{"formula": "Al2MgSi10O24", "sg": "P1, no. 1", "xc": "evGW0 from r2SCAN", "minimum vertical QP gap in eigenvalue-only self-consistent GW with fixed W (evGW0) [eV]": 8.57}